1. LiScSn intermetallic (F-43m, cubic): GGA-PBE unit cell volume 253.3 Å³, number of formula units Z 4, volume per atom 21.11 Å³
2. La2S2Te (P-3m1, trigonal): GGA-PBE unit cell volume 152.3 Å³, number of formula units Z 1, volume per atom 30.45 Å³
3. CrCo intermetallic (Pmma, orthorhombic): MEAM (force field) unit cell volume 45.38 Å³, number of atoms in the cell 4
4. HfNi3Zn4 intermetallic (I4/mmm, tetragonal): MACE-MPA-0 (machine-learned potential) unit cell volume (Z = 2) 219.8 Å³, volume per atom 13.74 Å³
5. MgTaIr2 intermetallic (P4/mmm, tetragonal): LAK unit cell volume (4 atoms) 63.83 Å³, volume per atom 15.96 Å³
6. tantalum cobalt aluminum phosphide (Ta2Co2AlP) (I-42d, tetragonal): r2SCAN meta-GGA unit cell volume (24 atoms) 354.1 Å³
7. La3ZrIr2Rh2 intermetallic (P4mm, tetragonal): r2SCAN meta-GGA unit cell volume 172.4 Å³, number of atoms in the cell 8, volume per atom 21.55 Å³
8. sodium rubidium fluoride (Na3RbF4) (Cmmm, orthorhombic): GGA-PBE unit cell volume 252.0 Å³, number of formula units Z 2, volume per atom 15.75 Å³
9. LaNiO3 (Imma): GGA-PBEsol unit cell volume 218.5 Å³, number of formula units Z 4, volume per atom 10.93 Å³
10. scandium bismuth telluride (Sc2BiTe) (C2/m, monoclinic): PET-OMAD-S (machine-learned potential) unit cell volume (8 atoms) 201.2 Å³
11. Chevrel phase LuMo6S8: r2SCAN meta-GGA unit cell volume (hexagonal axes, 45 atoms) 809.1 Å³
12. AgGaSTe (I212121): r2SCAN meta-GGA unit cell volume (Z = 4) 411.0 Å³